1. BaCuPaS<sub>4</sub> (space group P2<sub>1</sub>/m): r2SCAN distance between the nearest copper and sulfur atoms 2.23 Å, distance between the nearest protactinium and sulfur atoms 2.61 Å, distance between the nearest barium and sulfur atoms 2.98 Å
2. ScHfRhCu (space group F-43m): r2SCAN interband imaginary permittivity ε″ at 3 eV 7.8, interband imaginary permittivity ε″ at 5 eV 11